ZrIn$_3$Cl$_7$ [Cm, No. 8]
functional: r²SCAN+rVV10 shifted to the HSE06 gap
refractive index in the long-wavelength limit: 2.10
electronic contribution to the dielectric constant: 4.43
RI at 589 nm: 2.27
optical birefringence (λ → ∞): 0.178
birefringence value (Δn) at λ = 589 nm: 0.273
direct optical absorption onset E$_{onset}$ at 1 μm⁻¹: 2.62 eV